Calculated properties

[MGGAC] AuPTe [Cm], +2.4% uniaxial deformation along [010], cell otherwise fixed: calculated E_gap = 0.0 eV
[r2SCAN+rVV10] Cs2AuH [Cmcm]: calculated E_gap = 0.5 eV
[HSE06] Pd4YNdLa2 [Cm]: calculated E_gap = 0.0 eV
[HSE06] Na2ZnSn4Ge [Cc]: calculated E_gap = 0.7 eV
[CAM-B3LYP] SnHfSSe3 [P3m1], at 2 GPa: calculated E_gap = 3.4 eV
[r2SCAN+rVV10] Bi3Pd4MgBa2 [P-4m2]: calculated E_gap = 0.0 eV
[PBEsol+DMFT] L12 PdCo3 (111) surface, 8.3 Å thick film: calculated E_gap = 0.0 eV
[HSE06] PrRb2Cl5 [Pnma] (remark: 4f levels left out): calculated E_gap = 6.2 eV
[HSE06] ScxBi1−xVO4 (x = 0.25) [I41/amd], random alloy: calculated E_gap = 3.9 eV
[HSE06] In5N3As2 [C2]: calculated E_gap = 0.0 eV
[G0W0 with spin-orbit coupling] Sn2Sb2Te5 [P-3m1]: calculated E_gap = 0.4 eV
[HSE06] NiCaSi [C2/m]: calculated E_gap = 0.0 eV
[HSE03] C2CuN2Se2 [C2/m], at 2 GPa: calculated E_gap = 0.0 eV
[GW (G0W0@r2SCAN)] chalcopyrite SnMgAs2 [I-42d]: calculated E_gap = 1.5 eV
[revTPSS] Al2Cr5Ti [P-4m2]: calculated E_gap = 0.0 eV
[r²SCAN] Al3Ni2Si [R3m]: calculated E_gap = 0.0 eV
[HSE06] Pb2SrSe3 [P-3m1]: calculated E_gap = 1.6 eV
[sX-LDA] InPt2 [I4/mmm], at 15 GPa: calculated E_gap = 0.0 eV
[DD-r2SCANH with spin-orbit coupling] Bi2BaO4 [C2/m]: calculated E_gap = 4.7 eV
[HSE06] C5H6AgNO3 [P21/c]: calculated E_gap = 4.9 eV
[HSE06] CrCu3Se4 [P-43m]: calculated E_gap = 0.0 eV
[HSE06] GaZn2AgS4 [Pmn21]: calculated E_gap = 2.9 eV
[HSE06] Dy2O2(CO3) [Cmcm] (remark: 4f levels left out): calculated E_gap = 6.0 eV
[r²SCAN] Cu2Am [P6/mmm]: calculated E_gap = 0.0 eV